First-principles data

| Formula | Symmetry | Functional | Result |
|---|---|---|---|
| Ca13Mg8Te7O42 | R3, #146 | HSE06 | theoretical band-gap energy 5.01 eV |
| GeSiC2 | P-4m2 | revPBE+D3(BJ) | theoretical direct band gap 1.959 eV |